Q: What does r2SCAN+rVV10 give for Cs$_{2}$LiAlP$_{2}$ [Ibam]?
A: The first-neighbor distance r(Al–P) is 2.42 Å, the first-neighbor distance r(Li–P) is 2.67 Å and the first-neighbor distance r(Cs–P) is 3.49 Å.